Computed values

We ran DFT (r2SCAN) on CrNi12Si3 (P4/mmm, #123) and found that its Vzz(Cr) is 2.17 ×10²¹ V/m², its quadrupole asymmetry parameter for chromium is 0.00, its size of the Cr NMR quadrupolar coupling CQ is 7.87 MHz and its highest Cr NQR frequency is 3.94 MHz.
We ran DFT (r2SCAN) on Ba2Pd17 (R-3m, #166) and found that its Vzz(Ba) is 2.82 ×10²¹ V/m², its quadrupole asymmetry parameter for barium is 0.00, its size of the Ba NMR quadrupolar coupling CQ is 16.1 MHz and its highest Ba NQR frequency is 8.06 MHz.